Computed values

DFT (r2SCAN) run on Mg4CdO5 (space group C2/m) finished: cell volume V (20 atoms) = 202.4 Å³
rVV10 run on orthorhombic AlAg₂Sr₂ (space group Immm) finished: unit-cell volume = 277.1 Å³, number of atoms in the cell = 10
SevenNet-0+D3(BJ) (machine-learned potential) run on monoclinic Bi₃SbTe₆ (space group Pm) finished: unit cell volume = 329.8 Å³, number of atoms in the cell = 10
DFT (PBE) run on rhombohedral Sr₃Ba₃Na₂ (space group R3m) finished: unit-cell volume (hexagonal axes) = 1334 Å³, number of formula units Z = 3, volume per atom = 55.60 Å³